* intermetallic MgCo7 (space group Im-3m, no. 229), double counting: fixed, kelvin: 600: PBEsol+DMFT at 600 K with a fixed double counting, paramagnetic Eg (DMFT, paramagnetic) 0.0 eV, DMFT mass enhancement 3.4, γ_DMFT per f.u. 268.3 mJ/(mol K²), DMFT long-time local moment along one axis in the paramagnetic state, maximum over sites 1.2 Bohr magnetons, max. local √⟨m_z²⟩ (DMFT) 1.72 Bohr magnetons
* thallium copper oxide Tl2Cu3O4 (space group C2/m, no. 12): r2SCAN+rVV10 formation enthalpy -0.69 eV per atom
* Ni4Be3Zn (space group Im-3m): a learned potential, which relaxed it where DFT didn't MLIP-relaxed volume 9.67 A^3/atom, formation energy after relaxation with a machine-learned potential only -0.324 eV per atom, MLIP hull distance at the MLIP-optimized geometry 95 meV per atom
* HfNF (space group P4/nmm): vdW-DF-cx volume 13.1 A^3/atom